Formula  Space group  Case  Method  Remark  Result  lab value
Cr2V  P2_1/m  using the VMo2 cell parameters  r2SCAN  -  D(E) averaged from about 0.2 eV below to about 0.2 eV above EF 0.917 states/eV per atom  -
GaMgNi2  -  (110)-oriented film, approximately 8 Å thick  PBEsol  doubtful  D(E) averaged from about 0.2 eV below to about 0.2 eV above EF 0.487 states/eV per atom  -
HfPbZr  P4/nmm  -  r2SCAN  -  D(E) averaged from about 0.2 eV below to about 0.2 eV above EF 0.688 states/eV per atom  -
Pd  Fm-3m  +0.75% biaxial strain in the (111) plane  PBEsol  -  D(E) averaged from about 0.2 eV below to about 0.2 eV above EF 2.231 states/eV per atom; ⟨vF⟩ 2.960 10⁵ m/s; E_strain 1.360 meV per atom; average in-plane normal stress (+ tensile, − compressive) 1.993 GPa  -
CrPd8  I4/mmm  (100) surface plane, film 8.2 angstroms in thickness  HSE06  not the ground state  D(E) averaged from about 0.2 eV below to about 0.2 eV above EF 0.512 states/eV per atom; spin polarisation in the vicinity of the Fermi level 48.23 %; largest atomic spin magnetic moment 3.560 μB  -
CoNi3Si2  P-6m2  -  HSE06  -  D(E) averaged from about 0.2 eV below to about 0.2 eV above EF 0.374 states/eV per atom  -
In2NiPd  Fm-3m  -  AM05  -  D(E) averaged from about 0.2 eV below to about 0.2 eV above EF 0.402 states/eV per atom; ⟨vF⟩ 8.636 10⁵ m/s  -
Cu2FePd  P4mm  -2% uniaxial strain parallel to [100]  PBEsol  -  D(E) averaged from about 0.2 eV below to about 0.2 eV above EF 0.595 states/eV per atom; ⟨vF⟩ 4.420 10⁵ m/s; spin polarisation in the vicinity of the Fermi level -41.95 %; largest atomic spin magnetic moment 2.733 μB; E_strain 2.863 meV per atom; uniaxial tensile stress (negative in compression) -4.014 GPa  -
Mo2V3  R-3m  at a pressure of 3 GPa  SCAN  -  D(E) averaged from about 0.2 eV below to about 0.2 eV above EF 0.789 states/eV per atom  -
FePt3  I4/mmm  (001) biaxial strain, ε = -0.75%  HSE06  -  D(E) averaged from about 0.2 eV below to about 0.2 eV above EF 0.579 states/eV per atom; spin polarisation in the vicinity of the Fermi level -33.04 %; largest atomic spin magnetic moment 3.733 μB  unstrained FePt3 (Cu3Au type, Pm-3m): ordered moment 3.3 μB (for Fe, atomically ordered, neutron diffraction)
Al2As3In2N  P3m1  using the In2Ga2NAs3 cell parameters  r2SCAN  -  D(E) averaged from about 0.2 eV below to about 0.2 eV above EF 0.076 states/eV per atom  -
Cu2In  Cmcm  at a pressure of 4 GPa  HISS  -  D(E) averaged from about 0.2 eV below to about 0.2 eV above EF 0.169 states/eV per atom  -
Se3Si2  P-31m  -  LAK  -  D(E) averaged from about 0.2 eV below to about 0.2 eV above EF 0.344 states/eV per atom  -
Re3S4Se2  P3m1  -  LDA  -  D(E) averaged from about 0.2 eV below to about 0.2 eV above EF 0.980 states/eV per atom  -
Pb2TaO4  I4/mmm  -  rSCAN  -  D(E) averaged from about 0.2 eV below to about 0.2 eV above EF 0.391 states/eV per atom  -
Al2HfIr  Cmcm  -  HSE06  -  D(E) averaged from about 0.2 eV below to about 0.2 eV above EF 0.316 states/eV per atom  -
CoGeU  P6_3/mmc  -  PBEsol+SOC  -  D(E) averaged from about 0.2 eV below to about 0.2 eV above EF 1.604 states/eV per atom; largest atomic spin magnetic moment 1.065 μB; maximum magnitude of the site-projected orbital moment 0.704 μB  -
Mo3Ti5  P4/mmm  -2.25% uniaxial strain parallel to [001]  r2SCAN  -  D(E) averaged from about 0.2 eV below to about 0.2 eV above EF 1.477 states/eV per atom; E_strain 2.387 meV per atom; uniaxial tensile stress (negative in compression) -2.352 GPa  -
Mn2CoZn  P4mm  -  HSE12s  -  D(E) averaged from about 0.2 eV below to about 0.2 eV above EF 0.263 states/eV per atom; spin polarisation in the vicinity of the Fermi level -13.94 %; largest atomic spin magnetic moment 4.629 μB  -
CoO2Sn  P6_3/mmc  -  LDA  -  D(E) averaged from about 0.2 eV below to about 0.2 eV above EF 0.243 states/eV per atom  -
ThCr2Si2-type BaPd2As2  I4/mmm  at 3 GPa  r2SCAN  -  D(E) averaged from about 0.2 eV below to about 0.2 eV above EF 0.414 states/eV per atom  -
CuLa2Ni4Si3  P-4m2  -  HSE06  -  D(E) averaged from about 0.2 eV below to about 0.2 eV above EF 0.446 states/eV per atom  -
Co4Ni3  I4/mmm  -  r2SCAN  -  D(E) averaged from about 0.2 eV below to about 0.2 eV above EF 0.899 states/eV per atom; spin polarisation in the vicinity of the Fermi level -71.38 %; largest atomic spin magnetic moment 1.952 μB  -
GeNiPt5Si2  I-4m2  -  BEEF-vdW  -  D(E) averaged from about 0.2 eV below to about 0.2 eV above EF 0.338 states/eV per atom  -